{"formula": "manganese orthoarsenate", "sg": "P2₁/c", "xc": "derived from the RPA on the spins' coupling (on r2SCAN+U's orbitals)", "RPA stabilisation of the most favourable antiparallel state with respect to the ferromagnet [meV per magnetic atom]": 8}